Computed values

crystal, symmetry, theory, total magnetic moment per formula unit [μB]
Pb5Te4Se, R-3m, vdW-DF-cx, 0.00